First-principles data

crystal; space group; functional; bulk modulus K [GPa]
VCr2Mn; F-43m, #216; r²SCAN; 101
Pt4ZnGa3Ge4; P-43m, #215; PBEsol; 132